First-principles data

Zn3Al2Te6 [C2] by r2SCAN -> unit cell volume 662.4 Å³, number of formula units Z 2
CuZr2MoN4 [P-1, No. 2] by r2SCAN -> unit-cell volume 393.3 Å³, number of atoms in the cell 32